| crystal | space group | system | functional | frequency of the lowest Γ-point optical mode (negative values denote imaginary frequencies) [cm⁻¹] |
|---|---|---|---|---|
| hafnium titanate | I4_1md | [001] axis strained by +3.6%, remaining dimensions unchanged | PET-OMat-S+D3(BJ) (machine-learned potential) | -122.1 |
| lanthanum nickel phosphide La2NiP2 | I4/mmm | - | HSE12s | 66.87 |
| CGe12Si3 | P3m1 | - | PBEsol | 35.15 |
| titanium niobium aluminum carbide Ti3NbAl2C2 | P3m1 | - | PET-OMat-S (machine-learned potential) | 88.87 |